Simulation summary

hybrid DFT (HSE06) gives orthorhombic Cr4 In1 Mo1 V6 in #71 a volume of the unit cell of 317.5 Å³ and a number of formula units Z of 2.
PET-OMAD-S (machine-learned potential) predicts that hexagonal ZnTe in #186 has a conventional cell volume of 112.1 Å³ and a number of atoms in the cell of 4.
DFT-PBEsol predicts that triclinic C6 Si3 Sn1 Ta2 in #1 has a unit cell volume of 151.7 Å³ and a number of formula units Z of 1.
SevenNet-l3i5 (machine-learned potential) predicts that Li3PS3 in R3m has a unit cell volume (hexagonal axes) of 383.8 Å³ and a number of formula units Z of 3.
HSEsol predicts that orthorhombic Cu3 Ir2 Ni1 in #47 has a conventional cell volume (6 atoms) of 72.67 Å³.
DFT-PBE gives orthorhombic Hf1 O6 Pb2 Zr1 in #25 a unit-cell volume of 147.8 Å³, a number of atoms in the cell of 10 and a volume per atom of 14.78 Å³.
DFT-PBEsol predicts that monoclinic Cd1 Hg1 S4 Zn2 in #8 has a cell volume of 352.9 Å³, a number of formula units Z of 2 and a volume per atom of 22.06 Å³.
hybrid DFT (HSE06) predicts that cubic perovskite KNiF3 has a unit cell volume of 65.50 Å³ and a number of formula units Z of 1.
r²SCAN+rVV10 predicts that triclinic Cr1 P4 Sn3 in #1 has a volume of the conventional unit cell of 1285 Å³, a number of atoms in the cell of 64 and a volume per atom of 20.08 Å³.
HSEsol predicts that hexagonal Au4 La1 Sn1 in #191 has a conventional cell volume (6 atoms) of 129.2 Å³.
DFT (r2SCAN) predicts that cubic As1 Mn2 in #216 has a conventional cell volume (Z = 4) of 193.6 Å³ and a volume per atom of 16.13 Å³.
r²SCAN+D4 gives monoclinic Br5 O1 P1 S1 in #11 a cell volume V (16 atoms) of 489.0 Å³.
PET-MAD-S 1.6+D3(BJ) (machine-learned potential) gives orthorhombic Br3 Cl1 Fr3 K1 in #38 (remark: doubtful: it relaxed to a cell whose proportions differ from the given one's by over 8%) a volume of the conventional unit cell of 721.2 Å³ and a number of atoms in the cell of 16.
DFT-PBE predicts that monoclinic Ge2 Mo1 Si4 W2 in #8 has a cell volume of 256.5 Å³ and a number of atoms in the cell of 18.
MACE-MPA-0 (machine-learned potential) predicts that tetragonal Nb8 Sn1 in #139 has a volume of the conventional unit cell of 335.7 Å³ and a number of formula units Z of 2.
DFT (r2SCAN) predicts that monoclinic Na1 S4 Sc1 Si1 in #11 has a unit cell volume (14 atoms) of 300.6 Å³.